Simulation summary

formula & symmetry & method & remark & result \\
\hline
calcium iron antimonide CaFe$_4$Sb$_{12}$ & Im$\bar{3}$, no. 204 & r2SCAN & - & magnetic moment 0.00 μB per formula unit \\
bismuth titanium oxide Bi$_2$Ti$_2$O$_7$ & Cc, no. 9 & r2SCAN & - & total spin moment 0.00 μB per formula unit \\
cesium iron fluoride Cs$_2$FeF$_5$ & P4/mmm, no. 123 & r2SCAN+U & - & total magnetic moment per formula unit 0.00 μB \\
Ti$_4$GeV$_2$O$_{15}$ & C2/c, no. 15 & r2SCAN+U & - & net magnetic moment 0.00 μB/formula unit \\
Pd-In-Sn compound PdIn$_3$Sn$_4$ & I4/mmm, no. 139 & r2SCAN+rVV10 & - & net magnetisation per formula unit 0.00 Bohr magnetons \\
Ti$_3$Po$_2$O$_{10}$ & Pbcn, no. 60 & r2SCAN & - & net magnetisation per formula unit 0.00 Bohr magnetons \\
vanadium carbide VC & P$\bar{6}$m2, no. 187 & HLE17 & another spin order may be lower & total magnetic moment per formula unit 0.94 μB \\
CaMn2O4 & P21/m & r2SCAN+U & - & net moment per formula unit 0.00 μB \\